DFT results

At the r2SCAN+rVV10 level, LiCa₃Te₄ (Pm-3m) shows a Drude plasma frequency for E ∥ a of 1.93 eV, an ω_p,b of 1.93 eV, an ω_p,c of 1.93 eV and a plasma frequency maximized over polarization directions of 1.93 eV.